First-principles data

compound & symmetry & method & result \\
\hline
tetragonal AuFe$_{2}$CrN & P4/mmm, tetragonal & GGA-PBEsol & ΔE$_{f}$ -0.16 eV per atom \\
rhombohedral RhNi$_{2}$Ba$_{2}$ & R$\bar{3}$m, rhombohedral & r2SCAN+rVV10 & Ba 5p PDOS per atom integrated over occupied states 6.0; DOS-weighted average of E − E$_{F}$ over occupied Ba 5p states -14.13 eV; Ni 3d PDOS per atom integrated over occupied states 8.9; DOS-weighted average of E − E$_{F}$ over occupied Ni 3d states -1.76 eV; Rh 4d PDOS per atom integrated over occupied states 8.6; DOS-weighted average of E − E$_{F}$ over occupied Rh 4d states -2.52 eV \\